First-principles data

Ag2CdSiTe3Se (space group No. 8), electrons by r²SCAN + spin-orbit coupling (remark: The undoped crystal's own electrons and holes change the coefficient by 10 μV/K or more up to 10¹⁸ per cm³ at 900 K, and the second set's often at heavier doping and lower temperature too. Those values hang on the gap, and on giving electrons and holes the same relaxation time. r2SCAN usually makes a gap too narrow. HSE06 gives these bands a gap of 1.01 eV) → thermoelectric power at 600 K and a carrier density of 1e+18 cm⁻³ -322 uV/K, thermoelectric power at 600 K and a carrier density of 1e+19 cm⁻³ -160 uV/K, thermoelectric power at 600 K and a carrier density of 1e+20 cm⁻³ -90 uV/K
K2NaGaP2 (space group Ibam), electrons by HSE06 + spin-orbit coupling → thermoelectric power at 600 K and a carrier density of 1e+18 cm⁻³ -645 uV/K, thermoelectric power at 600 K and a carrier density of 1e+19 cm⁻³ -448 uV/K, thermoelectric power at 600 K and a carrier density of 1e+20 cm⁻³ -262 uV/K, thermoelectric power at 600 K and a carrier density of 1e+21 cm⁻³ -123 uV/K
Zr3O3N2 (space group No. 8), electrons by HSE06 + spin-orbit coupling → thermoelectric power at 600 K and a carrier density of 1e+18 cm⁻³ -646 uV/K, thermoelectric power at 600 K and a carrier density of 1e+19 cm⁻³ -448 uV/K, thermoelectric power at 600 K and a carrier density of 1e+20 cm⁻³ -253 uV/K, thermoelectric power at 600 K and a carrier density of 1e+21 cm⁻³ -73 uV/K
Li2BeH4 (space group No. 14), holes by HSE06 + spin-orbit coupling → thermoelectric power at 600 K and a carrier density of 1e+18 cm⁻³ 745 uV/K, thermoelectric power at 600 K and a carrier density of 1e+19 cm⁻³ 547 uV/K, thermoelectric power at 600 K and a carrier density of 1e+20 cm⁻³ 351 uV/K, thermoelectric power at 600 K and a carrier density of 1e+21 cm⁻³ 167 uV/K
ordered ZnSn0.5Ge0.5N2 (space group No. 31), electrons by HSE06 + spin-orbit coupling → thermoelectric power at 600 K and a carrier density of 1e+18 cm⁻³ -361 uV/K, thermoelectric power at 600 K and a carrier density of 1e+19 cm⁻³ -176 uV/K, thermoelectric power at 600 K and a carrier density of 1e+20 cm⁻³ -55 uV/K
WMoTe4 (space group Cmm2), electrons by r²SCAN + spin-orbit coupling (remark: The undoped crystal's own electrons and holes change the coefficient by 10 μV/K or more up to 10¹⁹ per cm³ at 900 K, and the second set's often at heavier doping and lower temperature too. Those values hang on the gap, and on giving electrons and holes the same relaxation time. r2SCAN usually makes a gap too narrow. HSE06 gives these bands a gap of 1.07 eV) → thermoelectric power at 600 K and a carrier density of 1e+18 cm⁻³ -692 uV/K, thermoelectric power at 600 K and a carrier density of 1e+19 cm⁻³ -496 uV/K, thermoelectric power at 600 K and a carrier density of 1e+20 cm⁻³ -303 uV/K, thermoelectric power at 600 K and a carrier density of 1e+21 cm⁻³ -130 uV/K
SrLa2O4 (space group No. 227), electrons by r²SCAN + spin-orbit coupling → thermoelectric power at 600 K and a carrier density of 1e+18 cm⁻³ -556 uV/K, thermoelectric power at 600 K and a carrier density of 1e+19 cm⁻³ -362 uV/K, thermoelectric power at 600 K and a carrier density of 1e+20 cm⁻³ -200 uV/K, thermoelectric power at 600 K and a carrier density of 1e+21 cm⁻³ -89 uV/K
skutterudite CoAs3 (space group No. 204), holes by r²SCAN + spin-orbit coupling (remark: The undoped crystal's own electrons and holes change the coefficient by 10 μV/K or more up to 10¹⁹ per cm³ at 600 K and up to 10¹⁹ at 900 K, and the second set's often at heavier doping and lower temperature too. Those values hang on the gap, and on giving electrons and holes the same relaxation time. r2SCAN usually makes a gap too narrow. HSE06 gives these bands a gap of 0.58 eV) → thermoelectric power at 600 K and a carrier density of 1e+18 cm⁻³ 106 uV/K, thermoelectric power at 600 K and a carrier density of 1e+19 cm⁻³ 114 uV/K, thermoelectric power at 600 K and a carrier density of 1e+20 cm⁻³ 54 uV/K